Task: give the experimental result for K2O (fluorite, Fm-3m, 12 atoms per cell, X-ray diffraction).
Answer: conventional cell volume 267.1 Å³